ZnBeGe2As4 (I-42m) by r2SCAN + spin-orbit coupling (remark: The undoped crystal's own electrons and holes change the coefficient by 10 μV/K or more up to 10¹⁹ per cm³ at 300 K, up to 10²⁰ at 600 K and up to 10²⁰ at 900 K, and the second set's often at heavier doping and lower temperature too. Those values, of which some even have their sign reversed, hang on the gap, and on giving electrons and holes the same relaxation time. r2SCAN can close a real gap. HSE06 gives these bands a gap of 0.37 eV) → thermopower of the undoped material at 300 K assuming DOS-proportional scattering -96 uV/K, thermopower of the undoped material at 600 K assuming DOS-proportional scattering -109 uV/K, thermopower of the undoped material at 900 K assuming DOS-proportional scattering -101 uV/K
CdO (P6_3mc) by r2SCAN + spin-orbit coupling (remark: The undoped crystal's own electrons and holes change the coefficient by 10 μV/K or more up to 10¹⁹ per cm³ at 300 K, up to 10²⁰ at 600 K and up to 10²⁰ at 900 K, and the second set's often at heavier doping and lower temperature too. Those values, of which some even have their sign reversed, hang on the gap, and on giving electrons and holes the same relaxation time. r2SCAN usually makes a gap too narrow) → thermopower of the undoped material at 600 K assuming DOS-proportional scattering -45 uV/K, thermopower of the undoped material at 900 K assuming DOS-proportional scattering -37 uV/K
ScAgBaSe2S (Cmcm) by r2SCAN + spin-orbit coupling → thermopower of the undoped material at 600 K assuming DOS-proportional scattering 362 uV/K, thermopower of the undoped material at 900 K assuming DOS-proportional scattering 192 uV/K
BaPtSi (P213) by r2SCAN + spin-orbit coupling (remark: The undoped crystal's own electrons and holes change the coefficient by 10 μV/K or more up to 10²¹ per cm³ at 300 K, up to 10²¹ at 600 K and up to 10²¹ at 900 K, and the second set's often at heavier doping and lower temperature too. Those values hang on the overlap, and on giving electrons and holes the same relaxation time. HSE06 gives these bands no gap) → thermopower of the undoped material at 300 K assuming DOS-proportional scattering -10 uV/K, thermopower of the undoped material at 600 K assuming DOS-proportional scattering -19 uV/K, thermopower of the undoped material at 900 K assuming DOS-proportional scattering -27 uV/K
Ca2In2S5 (P-3m1) by r2SCAN + spin-orbit coupling (remark: The undoped crystal's own electrons and holes change the coefficient by 10 μV/K or more up to 10¹⁸ per cm³ at 900 K, and the second set's often at heavier doping and lower temperature too. Those values hang on the gap, and on giving electrons and holes the same relaxation time. r2SCAN usually makes a gap too narrow. HSE06 gives these bands a gap of 1.64 eV) → thermopower of the undoped material at 600 K assuming DOS-proportional scattering -931 uV/K, thermopower of the undoped material at 900 K assuming DOS-proportional scattering -631 uV/K
BiLa3Te3 (R-3) by HSE06 + spin-orbit coupling → thermopower of the undoped material at 300 K assuming DOS-proportional scattering -332 uV/K, thermopower of the undoped material at 600 K assuming DOS-proportional scattering -198 uV/K, thermopower of the undoped material at 900 K assuming DOS-proportional scattering -141 uV/K
Ba4P2O (Cmce) by HSE06 + spin-orbit coupling → thermopower of the undoped material at 900 K assuming DOS-proportional scattering -863 uV/K
HgAg2SiO4 (Fmm2) by HSE06 + spin-orbit coupling → thermopower of the undoped material at 600 K assuming DOS-proportional scattering -918 uV/K, thermopower of the undoped material at 900 K assuming DOS-proportional scattering -610 uV/K